Calculated properties

formula  symmetry  theory  result
Sc2Pt3Cu4  C2/m, #12  r2SCAN  abs. cross section per particle volume (small sphere in water, 400–700 nm) 12 μm²/μm³; abs. cross section per particle volume (small sphere in water, 700–1350 nm) 6.5 μm²/μm³
Ba2Mg2Sb3  C2/m, #12  r²SCAN+rVV10 shifted to the HSE06 gap  n∞ 3.14; high-frequency dielectric constant 9.85; index of refraction n for 589 nm light 3.59; static electronic birefringence 0.213; refractive-index anisotropy at 589 nm 0.340; energy at which direct absorption first reaches 1 per micrometre 0.94 eV
La2Pd3AgAs4  P-4m2, #115  r2SCAN  formation energy from the elements -0.92 eV atom⁻¹
Ba3Ga2ZrO8  P-3m1, #164  r2SCAN  occupation n_4d per Zr atom 1.9; zirconium 4d band centre (filled states only, valence band top at zero) -3.29 eV; occupation n_2p per O atom 5.1; oxygen 2p band centre (filled states only, valence band top at zero) -1.89 eV
TaNb4Si3  I4/mcm, #140  r2SCAN  rigidity modulus 115 GPa; Young's modulus (Y) 292 GPa; Poisson's ratio σ 0.26; D_calc 8.27 g/cm3; bulk modulus −V(∂P/∂V) 204 GPa; universal anisotropy index A^U 0.19
Ba2CuGa  R3m  r²SCAN, from the optical spectrum  plasma frequency of the conduction electrons 2.45 eV
Y6IrGe2  P-62m, #189  r2SCAN  total ms (with SOC) 1.66 μB per formula unit
SmYS2Cl2  Pmm2, #25  r²SCAN+rVV10  hole DOS mass mdh 1.8 m_e; effective density of states for holes at T = 300 K 6.2e+19 cm^-3; splitting of the top two valence bands 0.15 eV